Simulation summary

O4 Os1 Re1 (space group Cmmm, #65)
functional: r2SCAN
crystal density: 11.14 g/cm^3
cohesive energy of the solid: 5.76 eV per atom
N(E$_F$): 0.288 per eV per atom

Fe4 Hf1 Sc1 (space group F$\bar{4}$3m, #216), double counting: fixed, kelvin: 600
functional: PBEsol+DMFT at 600 K with a fixed double counting, paramagnetic
energy gap from paramagnetic DMFT: 0.0 eV
effective mass enhancement from dynamical mean-field theory: 2.3
DMFT-calculated electronic heat capacity coefficient per f.u.: 42.4 mJ/(mol K²)
maximum single-axis long-lived local moment of the paramagnetic phase from DMFT: 1.0 Bohr magnetons
largest equal-time local moment ⟨m_z²⟩^(1/2) from dynamical mean-field theory (DMFT): 2.04 Bohr magnetons

TlLuTe2 (space group R-3m)
functional: HSE06
computed minimum direct band gap: 2.07 eV

Ag1 Cl2 Rb1 (space group P4/mmm, #123)
functional: PBE0@PBE
computed band gap: 3.71 eV

LiCdSb (space group F-43m)
functional: r2SCAN+rVV10, harmonic
square root of the one-axis MSD of antimony atoms at 298 K from vdW-corrected r²SCAN: 0.1084 Å

Ca5 H1 (space group R$\bar{3}$m, #166)
functional: r2SCAN+rVV10
formation energy from the elements: -0.09 eV per atom

Li2PbI4 (space group P3m1)
functional: optB86b-vdW
computed minimum direct band gap: 1.72 eV

Lu2 O6 Te1 (space group P$\bar{3}$1c, #163)
functional: HSE06
computed minimum direct band gap: 5.04 eV
crystal density: 8.08 g/cm^3
energy relative to the most stable decomposition products: 96 meV/atom

Ba1 Ca1 O6 Ti2 (space group Amm2, #38), -1% (001) biaxial strain
functional: PBE
static dielectric constant ε$_0$: 100.8

Ba1 Lu2 Mg1 O5 (space group Cmcm, #63), treated as non-magnetic
functional: HSE06
computed band gap: 5.03 eV

Co8 Mn1 Ta3 (space group P$\bar{4}$m2, #115)
functional: r2SCAN
crystal density: 11.79 g/cm^3
energy relative to the most stable decomposition products: 42 meV/atom
cohesive energy of the solid: 5.53 eV per atom
N(E$_F$): 0.67 per eV per atom

LiBiO3 (space group R-3c), (11-20) surface, 8.2 Å film
functional: LDA
surface electron affinity χ: 7.37 eV

Bi4GeTe7 (space group P-3m1)
functional: vdW-DF-cx
formation energy from the elements: -0.20 eV per atom
measured: formation enthalpy -191 kJ/mol, or -0.165 eV/atom

Al5 As2 P3 (space group R3m, #160)
functional: r2SCAN
harmonic mean of the directional hole effective masses: 0.378 m_e

Ho3 In1 O6 (space group R3, #146)
functional: HSE06
remark: 4f levels left out
computed band gap: 5.10 eV

MoO3-II (space group P21/m)
functional: r2SCAN
clamped-ion dielectric permittivity ε(∞): 4.80
lowest optical phonon frequency ω$_{opt}$(Γ): 91 cm^-1
highest zone-centre phonon wavenumber with the longitudinal-optical (LO) correction: 1062 cm^-1
measured: MoO3 (Pnma): electronic permittivity 5.7